Simulation summary

crystal  symmetry  case  theory  result
Mg5 S1 Te4  I-4m2, No. 119  conduction electrons  r2SCAN+SOC  Seebeck coefficient (1e+18 cm⁻³ doping, 900 K) -500 μV K⁻¹; Seebeck coefficient (1e+19 cm⁻³ doping, 900 K) -307 μV K⁻¹; Seebeck coefficient (1e+20 cm⁻³ doping, 900 K) -147 μV K⁻¹
Ni1 Pt5 Zn6  P2/m, No. 10  -  DFT-r2SCAN  g(E_F) 0.23 per eV per atom
C2 K1 O6 Rb3  P-3m1, No. 164  -  DFT-r2SCAN  O 2p electron count per atom (filled states) 4.9; occupied O 2p band center relative to the valence band maximum -2.84 eV
PrOBr  P4/nmm  holes  DFT-HSE06  maximum power factor divided by relaxation time at 300 K 33 ×10¹⁰ W/(m K² s); maximum power factor divided by relaxation time at 600 K 64 ×10¹⁰ W/(m K² s); maximum power factor divided by relaxation time at 900 K 85 ×10¹⁰ W/(m K² s)
AgScSe2  P42/m  -  r2SCAN0  calculated minimum vertical band gap 4.342 eV
B4 Co11 Nd3  P6/mmm, No. 191  -  DFT-r2SCAN  average Bader volume per Nd atom 17.0 Å^3; average Bader volume per Co atom 12.3 Å^3; average Bader volume per B atom 8.5 Å^3
PtTeS/PtSSe heterobilayer  -  -  r2SCAN+rVV10  E_bind 15.8 meV Å⁻²; interface spacing 3.29 Å; dipole-induced potential step at the interface 0.298 eV
rhombohedral Al4C3  -  C on the Al site (CAl), direct coordinates 0 0 0.13, Wyckoff symbol 6c  r2SCAN with HSE06 band edges  trap level E_t − E_v (+1/0) 1.93 eV; trap depth E_c − E_t (+1/0) 0.23 eV